Calculated properties

When Fe3CoSi4 (space group P31, #144) is calculated with r²SCAN, the magnetic moment per formula unit is 3.1 μB.
When C15 UIr2 is calculated with PBEsol+D3(BJ), the magnetic moment per formula unit is 0.92 μB.
When Mo3B (space group Cmcm, #63) is calculated with r²SCAN, the magnetic moment per formula unit is 0.00 μB.
When RbNaF2 (space group P4/mmm) is calculated with r²SCAN, the magnetic moment per formula unit is 0.00 μB.
We ran rev-vdW-DF2 on In2Ti3O7 (space group P21/m, #11) and found that its magnetic moment per formula unit is 0.00 μB.
We ran r2SCAN+U on Ba3NiTa2O9 (space group P-3m1, #164) and found that its magnetic moment per formula unit is 0.00 μB.
When Cs4CdFeF8 (space group Cmmm, #65) is calculated with MS1 (remark: another spin order may be lower), the magnetic moment per formula unit is 4.00 μB.
We ran r²SCAN on LiThGe (space group I4/mmm) and found that its magnetic moment per formula unit is 0.42 μB.
We ran r²SCAN on Au4Cd10As (space group R-3m, #166) and found that its magnetic moment per formula unit is 0.00 μB.
When NaTiNBr (space group R3m, #160) is calculated with PBEsol (remark: another spin order may be lower), the magnetic moment per formula unit is 0.95 μB.
When Nb4Cr2Si5 (space group Ibam) is calculated with r²SCAN, the magnetic moment per formula unit is 0.00 μB.
When Nb3C2 (space group P-3m1, #164) is calculated with r²SCAN, the magnetic moment per formula unit is 0.00 μB.
When Sc4CON2 (space group R-3m, #166) is calculated with r²SCAN, the magnetic moment per formula unit is 0.00 μB.
We ran PBE on Nb2OsB2 (space group P4/mbm, #127) and found that its magnetic moment per formula unit is 0.00 μB.
We ran r²SCAN on VCo (space group Pm-3m) and found that its magnetic moment per formula unit is 1.96 μB.
When Sr2MnSnO6 (space group I4/m, #87) is calculated with LDA+U (remark: other calculations of this phase find no net moment), the magnetic moment per formula unit is 3.0 μB.
We ran r²SCAN on NiCu (space group P-6m2, #187) (remark: doubtful) and found that its magnetic moment per formula unit is 0.24 μB.
We ran r2SCANh on K4NaNb5O15 (space group Pm) and found that its magnetic moment per formula unit is 0.00 μB.
We ran r²SCAN on HfB12 (space group Fm-3m, #225) and found that its magnetic moment per formula unit is 0.00 μB.
We ran PBE on TiAsS (space group Immm, #71) and found that its magnetic moment per formula unit is 0.00 μB.
When ThMg35B72 (space group Cm, #8) is calculated with r²SCAN, the magnetic moment per formula unit is 0.00 μB.
We ran HSE06 on FeNiF6 (space group R-3, #148) (remark: other calculations of this phase find no net moment) and found that its magnetic moment per formula unit is 2.0 μB.
When Sr3Mg2CoO6 (space group C2, #5) is calculated with BLYP+U+SOC (remark: another spin order may be lower), the magnetic moment per formula unit is 2.99 μB.
When BaSO4 (space group P21/c, #14) is calculated with HSE06, the magnetic moment per formula unit is 0.00 μB.
When K2Na3B3 (space group I4/mmm) is calculated with r²SCAN, the magnetic moment per formula unit is 0.00 μB.
We ran r2SCAN+D4 on AsS (space group Pbcn, #60) and found that its magnetic moment per formula unit is 0.00 μB.
When Hf2Ta2Pb2C3 (space group R-3m, #166) is calculated with r²SCAN, the magnetic moment per formula unit is 0.00 μB.
When Fe4C (space group P6122) is calculated with r²SCAN, the magnetic moment per formula unit is 9.82 μB.
When Mn4Al9 (space group P63/mmc) is calculated with r²SCAN (remark: the magnetic order is undecided), the magnetic moment per formula unit is 0.00 μB.
When K2LiAsF6 (space group Pmmn, #59) is calculated with r²SCAN, the magnetic moment per formula unit is 0.00 μB.
We ran PBEsol on LaZn2Al2 (space group I4/mmm) and found that its magnetic moment per formula unit is 0.00 μB.
We ran r²SCAN on Fe2Be3B (space group R-3m) and found that its magnetic moment per formula unit is 4.54 μB.